formula & symmetry & method & result \\
\hline
Y$_{2}$Nb$_{4}$Zn$_{3}$C$_{3}$ & #15 & r2SCAN & resistivity × MFP, worst axis 39.9 ×10⁻¹⁶ Ω m² \\
Ti$_{2}$TaNb & #123 & r2SCAN & resistivity × MFP, worst axis 7.47 ×10⁻¹⁶ Ω m² \\
Y$_{2}$Cu$_{5}$Zn$_{5}$ & #47 & r2SCAN & resistivity × MFP, worst axis 15.3 ×10⁻¹⁶ Ω m² \\
Sc$_{7}$Cu$_{2}$Te$_{2}$ & #44 & r2SCAN & resistivity × MFP, worst axis 77.6 ×10⁻¹⁶ Ω m²; transport spin polarization P$_{t}$ 16 % \\